barium aluminum zirconium oxide BaAl₂ZrO₆ (P4/mmm, #123) | DFT (PBEsol) | unit-cell volume 104.8 Å³ | number of formula units Z 1
scandium arsenide Sc₂As (P4/nmm, #129) | PET-MAD-S 1.6 (machine-learned potential) | cell volume V 119.8 Å³ | number of formula units Z 2 | volume per atom 19.97 Å³
potassium lithium phosphide KLi₂P (Pmmn, #59) | HSE06 hybrid DFT | cell volume 172.9 Å³ | number of formula units Z 2
Ta₂AuAl intermetallic (P4mm, #99) | EAM (force field) (remark: doubtful: it relaxed to a cell whose proportions differ from the given one's by over 8%) | unit-cell volume 70.60 Å³ | number of formula units Z 1 | volume per atom 17.65 Å³
Nb₄BCTe₂ (P3̄m1, #164) | DFT (PBEsol) | unit cell volume (8 atoms) 128.4 Å³
TaNbPt₄ intermetallic (C2/m, #12) | r2SCAN meta-GGA | unit-cell volume 189.6 Å³ | number of atoms in the cell 12
potassium oxide K₂O (P4₂/mnm, #136) | PBEsol+D3(BJ) | volume of the unit cell (Z = 2) 143.6 Å³
SnPO₃F (P2₁/c, #14) | r²SCAN+rVV10 | unit-cell volume 347.3 Å³ | number of formula units Z 4
Ba₄Zn intermetallic (I4/m, #87) | PET-OMAD-S (machine-learned potential) | unit cell volume (Z = 2) 468.6 Å³
Al₃ScS₄F₄ (P3m1, #156) | HSE06+D3 | conventional cell volume 246.1 Å³ | number of formula units Z 1
TaRu₃Ga₂ intermetallic (P4/mmm, #123) | r2SCAN meta-GGA | unit cell volume 85.72 Å³ | number of atoms in the cell 6
molybdenum tantalum niobium carbide MoTaNbC₃ (P3m1, #156) | r2SCAN meta-GGA | cell volume V (Z = 1) 65.57 Å³
ScNb₂ intermetallic (I4/mmm, #139) | r2SCAN meta-GGA | conventional cell volume (Z = 2) 120.7 Å³
WSb₂F (P4/nmm, #129) | r²SCAN+rVV10 | unit cell volume (Z = 2) 155.9 Å³
strontium zirconium titanium oxide Sr₂ZrTiO₆ (P4/mmm, #123) | DFT-LDA | conventional cell volume 126.4 Å³ | number of formula units Z 1
platinum nickel silicide PtNi₄Si₅ (P4/mmm, #123) | DFT (PBEsol) | conventional cell volume 117.0 Å³ | number of formula units Z 1 | volume per atom 11.70 Å³
rutile HfO₂ | DFT-LDA | cell volume V (Z = 2) 72.56 Å³
TiZn5 (Cmmm) | PET-MAD-S 1.6 (machine-learned potential) | conventional cell volume 173.8 Å³ | number of atoms in the cell 12
CdFeI4 (I-4) | r²SCAN+U+rVV10 | unit cell volume (Z = 2) 469.7 Å³
AuCuSn₂ intermetallic (Pnnm, #58) | MACE-MPA-0 (machine-learned potential) | volume of the conventional unit cell 173.5 Å³ | number of atoms in the cell 8
palladium thallium iodide PdTl₃I (Pm3̄m, #221) | r²SCAN+rVV10 | volume of the conventional unit cell 153.4 Å³ | number of atoms in the cell 5
Tb₂MgNi₂ intermetallic (P4/mbm, #127) | r2SCAN meta-GGA | unit-cell volume 200.5 Å³ | number of formula units Z 2
zirconium aluminum carbide Zr₂AlC (C2/m, #12) | HSE06 hybrid DFT | unit cell volume 137.3 Å³ | number of formula units Z 2
Ga₂AsBi (I4̄2d, #122) | SOGGA11-X (remark: doubtful: the cell isn't fully relaxed) | volume of the conventional unit cell 430.8 Å³ | number of formula units Z 4
zirconium silicide ZrSi₂ (Cmcm, #63) | SevenNet-l3i5 (machine-learned potential) | volume of the unit cell 202.3 Å³ | number of atoms in the cell 12
LiCu₂Zn₃ intermetallic (P3̄m1, #164) | r2SCAN meta-GGA | cell volume V (Z = 1) 75.60 Å³
SnGe3 (P-4m2) | r2SCAN meta-GGA | cell volume 103.1 Å³ | number of formula units Z 1 | volume per atom 25.78 Å³
yttrium zirconium oxide Y₃ZrO (Pm3̄m, #221) | OFR2 | volume of the conventional unit cell (5 atoms) 110.8 Å³
hafnium nickel germanide Hf₂Ni₃Ge₄ (Cmce, #64) | r2SCAN meta-GGA | cell volume 520.2 Å³ | number of atoms in the cell 36
α-quartz SiO2 (P3221) | DFT (PBE) | volume of the conventional unit cell 120.9 Å³ | number of atoms in the cell 9
TiSn4O10 (P-1) | HSE06 hybrid DFT | unit-cell volume (Z = 2) 350.1 Å³ | volume per atom 11.67 Å³
ruthenium nickel silicide RuNi₂Si₄ (R3̄m, #166) | MACE-MPA-0 (machine-learned potential) | cell volume (hexagonal axes, 21 atoms) 284.7 Å³